DFT results

r²SCAN-L gives V2GeO (space group R3m, no. 160) a unit cell volume (hexagonal axes, 12 atoms) of 137.8 Å³. DFT (PBE) predicts that CuAuO2 (space group R-3m, no. 166) has a unit cell volume (hexagonal axes) of 176.6 Å³ and a number of atoms in the cell of 12. MACE-MPA-0+D3(BJ) (machine-learned potential) gives InGaAsSb (space group Pmm2) a unit cell volume (8 atoms) of 228.2 Å³ and a volume per atom of 28.52 Å³. DFT (PBEsol) predicts that Pt2FeMn (space group P4/mmm, no. 123) (remark: not the ground state) has a unit cell volume (4 atoms) of 54.51 Å³. CHGNet 0.3.0 (machine-learned potential) gives InIr2U2 (space group P4/mbm, no. 127) a unit cell volume (Z = 2) of 209.8 Å³. DFT (r2SCAN) predicts that YPd2B (space group P6222) has a unit cell volume (Z = 3) of 194.0 Å³. hybrid DFT (HSE06) gives Bi3CaSr (space group C2/c, no. 15) a unit cell volume of 679.6 Å³, a number of atoms in the cell of 20 and a volume per atom of 33.98 Å³. DFT (r2SCAN) predicts that ZrHf3O8 (space group I-42m, no. 121) has a unit cell volume of 267.6 Å³ and a number of atoms in the cell of 24. DFT (r2SCAN) predicts that PtSeO4 (space group Cmcm, no. 63) has a unit cell volume (Z = 4) of 287.6 Å³. PET-OMat-S (machine-learned potential) predicts that InGaO3 (space group Cm) has a unit cell volume (20 atoms) of 255.0 Å³. DFT (r2SCAN) gives InCr3Te3 (space group P63/m) a unit cell volume (Z = 2) of 364.6 Å³. DFT (PBEsol) predicts that AlInN2 (space group R3m, no. 160) has a unit cell volume (hexagonal axes, 12 atoms) of 154.7 Å³ and a volume per atom of 12.89 Å³. MACE-MPA-0 (machine-learned potential) predicts that Co2Cr (space group P21/m, no. 11) has a unit cell volume (Z = 2) of 63.85 Å³. DFT (r2SCAN) gives baddeleyite-type HfO2 a unit cell volume of 138.4 Å³, a number of atoms in the cell of 12 and a volume per atom of 11.53 Å³. MACE-MPA-0 (machine-learned potential) predicts that Si2GeO6 (space group C2, no. 5) has a unit cell volume (Z = 2) of 244.9 Å³. hybrid DFT (HSE06) gives HgCuAuSiS4 (space group I-4, no. 82) a unit cell volume of 331.3 Å³ and a number of atoms in the cell of 16.